Calculated properties

We ran r²SCAN on SrGa₄Al₃ in P4/mmm and found that its bulk modulus B0 is 60 GPa.
We ran rVV10 on MnNiPdSe6 in P312 (remark: not the ground state) and found that its C13 is 34.43 GPa, its C33 is 55.37 GPa, its C44 is 13.84 GPa, its max. atomic spin moment ms is 2.829 μ_B and its νH is 0.319.